According to r2SCAN meta-GGA, CdGaPS(11-20) (R3m) (CdGaPS termination above CdGaPS, from the bulk band edges) has a conduction band minimum below the vacuum level of 4.07 eV. According to r2SCAN meta-GGA, the (001) surface of LaErS3 (P21/m) (ending in S over Er, from the bulk band edges) (remark: 4f levels left out) has a conduction band minimum below the vacuum level of 4.29 eV. At the HSE06 hybrid DFT level, the (100) surface of B2AsP (P-4m2) (ending in BP over BAs, from the bulk band edges) shows a conduction band minimum below the vacuum level of 3.89 eV. At the HSE06 hybrid DFT level, a (0 1 -1)-oriented surface of BiMgO(AsO4) (P-1) (O termination above O, from the bulk band edges) shows a conduction band minimum below the vacuum level of 3.85 eV. According to HSE06 hybrid DFT, a (1 1 0)-oriented surface of nickel orthovanadate (Ni3V2O8) (Cmce) (O termination above a half layer of O and NiVO, from the bulk band edges) has a conduction band minimum below the vacuum level of 4.62 eV. At the HSE06 hybrid DFT level, Ga2AlN3(0 1 0) (Imm2) (GaN termination above AlN, from the bulk band edges) shows a conduction band minimum below the vacuum level of 2.90 eV. At the r²SCAN+rVV10 level, t-tellurium(10-11) (Te termination above Te and Te, from the bulk band edges) shows a conduction band minimum below the vacuum level of 4.70 eV. Measurements on Te (P3121) find a surface electron affinity of 4.6 eV. According to HSE06 hybrid DFT, Al4TiO8(7 1 -1) (C2/m) (AlO2 (out of Al4TiO8) termination above Al3TiO6 (out of Al4TiO8) and Al4TiO8, from the bulk band edges) has a conduction band minimum below the vacuum level of 4.39 eV. According to r2SCAN meta-GGA, CsLaTe2(11-20) (R3m) (film thickness 9.3 Å) has a conduction band minimum below the vacuum level of 2.35 eV. At the HSE06 hybrid DFT level, Sc2Ag2SnS6(0 1 0) (C2/m) (film thickness 16.7 Å) shows a conduction band minimum below the vacuum level of 4.05 eV. According to HSE06 hybrid DFT, Cs2CuF6(1 1 2) (I4/mmm) (2 F termination above Cs2CuF2, from the bulk band edges) has a conduction band minimum below the vacuum level of 7.35 eV. According to r2SCAN meta-GGA, the (001) surface of Zn5TeSe4 (I-4m2) (ending in half a plane of Zn over Se, Zn, Se, Zn and Te, from the bulk band edges) has a conduction band minimum below the vacuum level of 3.80 eV.